Computed values

| Formula | Space group | System | Method | Result |
|---|---|---|---|---|
| monoclinic Bi₂Ge₃S₆ | C2/m, No. 12 | - | HSE06 with spin–orbit coupling | intrinsic thermopower along the most conductive direction at 300 K -298 uV/K; intrinsic thermopower along the most conductive direction at 600 K -265 uV/K; intrinsic thermopower along the most conductive direction at 900 K -201 uV/K; 300 K undoped thermopower along the axis of second-highest σ -16 uV/K; 600 K undoped thermopower along the axis of second-highest σ -193 uV/K; 900 K undoped thermopower along the axis of second-highest σ -202 uV/K |
| monoclinic YAl₃N₄ | Cm, No. 8 | aluminum-on-yttrium antisite (Al_Y) | DD-RSH-CAM | zero-phonon line for electron capture in charge state +1 3.50 eV; relaxation energy E_rel (electron capture, initial charge +1) 0.97 eV; mean phonon energy ħω for electron capture at q = +1 70 meV; lower limit on the Huang–Rhys factor for electron capture by a center of charge +1 13.8; classical barrier for nonradiative electron capture in the +1 charge state 1.66 eV; emission maximum assuming radiative electron capture by a center of charge +1 2.54 eV |
| orthorhombic CdBeSe₂ | Pmc2₁, No. 26 | - | r2SCAN meta-GGA | electron mass parallel to the c-axis 0.17 m0; electron m* (∥ b) 0.19 m0; m_e* along a 0.20 m0 |
| rhombohedral CdGaSbSe | R3m, No. 160 | antimony-on-selenium antisite (Sb_Se) | r2SCAN+rVV10 with HSE06 band edges | (-/0) CTL above the VBM 0.03 eV; (-/0) CTL below the CBM 0.94 eV |